First-principles data

compound	space group	theory	result
SrSi2	P-3m1, no. 164	PBEsol	unit cell volume (3 atoms) 68.58 Å³
Zr3Nb5Si8	Pm, no. 6	r2SCAN	cell volume V 258.2 Å³; number of atoms in the cell 16; volume per atom 16.14 Å³
Sr2BiIrO6	C2/m, no. 12	r2SCAN	unit cell volume 286.8 Å³; number of formula units Z 2
Ru2VSi	Fm-3m, no. 225	PET-OMat (a learned potential that was trained on PBE), at its own relaxed structure and not DFT's	cell volume V 209.3 Å³; number of formula units Z 4
Hf2RhCu	P4/mmm, no. 123	r2SCAN	unit cell volume (4 atoms) 68.00 Å³
CSi7	Pm	GFN1-xTB (tight binding)	conventional cell volume (Z = 1) 151.4 Å³; volume per atom 18.92 Å³
LaAlO3	P3m1, no. 156	SevenNet-l3i5+D3(BJ) (machine-learned potential)	volume of the unit cell 66.57 Å³; number of formula units Z 1
Sr2SiO4	I4/mmm	PBEsol	unit-cell volume (14 atoms) 166.1 Å³
HfSeH2	Pmn21, no. 31	PBEsol	cell volume V (Z = 2) 92.64 Å³; volume per atom 11.58 Å³
Cd4LaZn	Pmma, no. 51	PET-OMAD-S (machine-learned potential)	conventional cell volume (12 atoms) 269.4 Å³
GeSb2Te4	I-4m2, no. 119	PBEsol	volume of the unit cell 426.8 Å³; number of formula units Z 2
BeZn3Te3S	Cm, no. 8	WC	conventional cell volume (16 atoms) 382.4 Å³